DFT results

formula & symmetry & functional & magnetic moment [μB per atom] \\
\hline
TiCoSi & P21/m & r2SCAN meta-GGA & 0.00 \\
FeLuSrBaO$_6$ & F$\bar{4}$3m & HSE06 hybrid DFT & 0.30 \\